[r2SCAN + spin-orbit coupling] rhombohedral hafnium diselenide (HfSe2) (R-3m), hole carriers (remark: The undoped crystal's own electrons and holes change the coefficient by 10 μV/K or more up to 10¹⁸ per cm³ at 600 K and up to 10¹⁹ at 900 K, and the second set's often at heavier doping and lower temperature too. Those values hang on the gap, and on giving electrons and holes the same relaxation time. r2SCAN usually makes a gap too narrow. HSE06 gives these bands a gap of 0.83 eV): (PF/τ)_max (300 K) = 5.8 ×10¹⁰ W/(m K² s), (PF/τ)_max (600 K) = 18 ×10¹⁰ W/(m K² s), (PF/τ)_max (900 K) = 32 ×10¹⁰ W/(m K² s)
[r2SCAN + spin-orbit coupling] huntite-type yttrium gallium borate (R32), electron carriers: (PF/τ)_max (300 K) = 7.8 ×10¹⁰ W/(m K² s), (PF/τ)_max (600 K) = 18 ×10¹⁰ W/(m K² s), (PF/τ)_max (900 K) = 24 ×10¹⁰ W/(m K² s)